DFT results

Crystal & Symmetry & Method & Remark & Total spin moment per formula unit [μB] \\
\hline
monazite-type CrO$_4$Sr & - & r2SCANh & - & 0.00 \\
epsilon-Co$_3$N & - & r²SCAN & - & 0.00 \\
MnNiZr & Amm2, #38 & r²SCAN & - & 2.59 \\
Au$_3$Ca$_2$ & I4/mmm, #139 & r²SCAN & - & 0.00 \\
TlSbSe2 & R3m & r2SCAN+rVV10 & - & 0.00 \\
BaBiCl$_5$ & C2/c, #15 & HSEsol & - & 0.00 \\
Au$_4$NiPt$_5$ & P4/mmm, #123 & r²SCAN & another spin order may be lower & 1.87 \\
As$_2$Ho$_3$S & Immm, #71 & r²SCAN & 4f moments left out & 0.00 \\
Cs$_2$Pd$_3$Se$_4$ & Fmmm, #69 & r2SCAN+rVV10 & - & 0.00 \\
Fe$_4$Ni & Fmmm, #69 & LDA & - & 8.44 \\
hexagonal LiO$_4$PSr & - & r²SCAN & - & 0.00 \\
F$_2$Mg & Pbcn, #60 & r²SCAN & - & 0.00 \\
half-Heusler NbRuSb & F$\bar{4}$3m, #216 & r²SCAN & - & 0.00 \\
O$_2$Te & P2$_1$2$_1$2$_1$, #19 & r2SCAN+rVV10 & - & 0.00 \\
Ir$_4$MnW$_3$ & I4/mmm, #139 & r²SCAN & - & 0.00 \\
MnCo2Ni & Pmma & TPSS & another spin order may be lower & 6.78 \\
AlB$_2$Cr$_3$ & Pmmm, #47 & r²SCAN & - & 1.25 \\
Ca2Co3Au & R-3m & PBEsol & another spin order may be lower & 3.56 \\
CePuH$_{2}$I$_{4}$ & P$\bar{6}$m2, no. 187 & r2SCAN+rVV10 & - & 0.00 \\
NiZr7Te14 & P-3 & r²SCAN & the magnetic order is undecided & 0.76 \\
AuCr$_3$Ir$_2$Zr$_6$ & Cmmm, #65 & PBEsol & another spin order may be lower & 1.81 \\
C$_2$Fe$_3$Ta$_6$V$_3$ & Imm2, #44 & r²SCAN & - & 0.00 \\
Al$_2$O$_5$Sn$_2$ & P2$_1$/c, #14 & r2SCAN+rVV10 & - & 0.00 \\
S$_4$Se$_2$Sn$_2$V & P$\bar{3}$m1, #164 & r2SCAN+D3(BJ) & another spin order may be lower & 1.00 \\
Mn$_2$SSe & C222, #21 & HSE06 & - & 0.00 \\
LaN$_4$Sm$_3$ & Pm$\bar{3}$m, #221 & HSE06 & another spin order may be lower & 15.00 \\
Cu$_2$MnPd & P4/mmm, #123 & r²SCAN & - & 4.70 \\
Ge$_3$Li$_2$Lu$_3$ & Cmcm, #63 & r²SCAN & - & 0.90 \\
GaHg$_2$LiS$_4$ & I$\bar{4}$2m, #121 & r²SCAN & - & 0.00 \\
ClO$_4$ThV & C2/m, #12 & r2SCAN+rVV10 & - & 0.00 \\
Ag$_3$As$_4$CsHg$_2$Se$_{12}$Sn & P$\bar{4}$2c, #112 & r2SCAN+rVV10 & - & 0.00 \\
FeSSe & Pca2$_1$, #29 & r²SCAN & - & 0.00 \\